Sc2SbAsS6 (#6) was studied in PET-MAD-S 1.6+D3(BJ) (machine-learned potential), where its unit cell volume (10 atoms) equals 223.0 Å³ and its volume per atom equals 22.30 Å³.